Calculations on Sr2Pd3AuBi4 [P-4m2, No. 115] with DFT-HSE06 yield a unit cell volume (Z = 1) of 260.3 Å³.